Calculated properties

MnFe<sub>2</sub>Pt<sub>4</sub>Co<sub>5</sub> (Pmmm) by DFT-LDA (remark: another spin order may be lower) -> total spin moment per formula unit 15.90 μB